Computed values

AlMoB₂O₆ (space group R-3) by r2SCAN+U → net moment 0.0 μB/atom